First-principles data

PbLa2Cl8 [C2/m] by r2SCAN + SOC → energy separation of the spin-split valence bands 0.00 meV, valence-band spin-splitting coefficient α 0.00 eV Å, conduction-band spin splitting 0.00 meV, conduction band spin splitting parameter αc 0.00 eV Å